r2SCAN+rVV10 gives FeSi2 (iron disilicide) (space group No. 12) a unit cell volume of 143.6 Å³ and a number of formula units Z of 4. GGA-PBEsol gives Ge4SSeTe2 (space group R3m) a volume of the unit cell (hexagonal axes, 24 atoms) of 559.0 Å³.